A terbium-for-sodium substitution (Tb$_{Na}$) in K$_{4}$Na$_{2}$Si$_{6}$O$_{15}$ [C2/c] (growth conditions most conducive to defect formation) was studied in r2SCAN with HSE06 band edges (remark: further charges may be stable), where its formation energy at the VBM for charge state +2 equals -6.56 eV.

Within r2SCAN with HSE06 band edges, a nickel-for-magnesium substitution (Ni$_{Mg}$) in clinoenstatite (MgSiO$_{3}$) [P2$_{1}$/c] (Wyckoff position 4e (0.25, 0.65, 0.47), at the chemical potential limit most favorable to the defect) (remark: further charges may be stable) is found to have a formation energy at the VBM for charge state 0 of 0.21 eV, a formation energy at the VBM for charge state -1 of 6.55 eV and a formation energy at the VBM for charge state -2 of 12.88 eV.

An oxygen-for-antimony substitution (O$_{Sb}$) in DyPtSb [F$\bar{4}$3m] (growth conditions most conducive to defect formation) was studied in r2SCAN with HSE06 band edges, where its formation energy at the VBM for charge state +1 equals 4.58 eV, its formation energy at the VBM for charge state 0 equals 4.20 eV, its formation energy at the VBM for charge state -1 equals 4.44 eV, its formation energy at the VBM for charge state -2 equals 5.36 eV and its formation energy at the VBM for charge state -3 equals 6.50 eV.

An oxygen self-interstitial (O$_{i}$) in Ag$_{2}$VO$_{2}$(AsO$_{4}$) [P$\bar{1}$] (growth conditions most conducive to defect formation) was studied in r2SCAN with HSE06 band edges, where its formation energy at the VBM for charge state -1 equals 3.94 eV and its formation energy at the VBM for charge state -2 equals 5.77 eV.

A silicon-for-aluminum substitution (Si$_{Al}$) in La$_{3}$MgAlS$_{7}$ [P6$_{3}$] (growth conditions most conducive to defect formation) was studied in r2SCAN with HSE06 band edges, where its formation energy at the VBM for charge state +1 equals -1.80 eV, its formation energy at the VBM for charge state -1 equals 4.50 eV, its formation energy at the VBM for charge state -2 equals 7.97 eV and its formation energy at the VBM for charge state -3 equals 11.57 eV.

A gallium antisite on the indium site (Ga$_{In}$) in ordered In$_{0.75}$Ga$_{0.25}$N [Cm] (2a site (0, 0, 0), in equilibrium with the host's decomposition products) was studied in r2SCAN with HSE06 band edges, where its formation energy at the VBM for charge state 0 equals 0.01 eV.

A missing gallium atom (v$_{Ga}$) in ordered In$_{0.25}$Ga$_{0.75}$Se [P6$_{3}$mc] (2a position (0, 0, 0.08), optimal growth conditions for forming this defect) was studied in r2SCAN+rVV10 with HSE06 band edges, where its formation energy at the VBM for charge state 0 equals 1.67 eV and its formation energy at the VBM for charge state -1 equals 1.73 eV.

A sulfur self-interstitial (S$_{i}$) in chalcopyrite CuInS$_{2}$ [I$\bar{4}$2d] (growth conditions most conducive to defect formation) was studied in r2SCAN with HSE06 band edges, where its formation energy at the VBM for charge state +2 equals 1.45 eV, its formation energy at the VBM for charge state +1 equals 1.55 eV, its formation energy at the VBM for charge state 0 equals 1.88 eV and its formation energy at the VBM for charge state -1 equals 3.83 eV.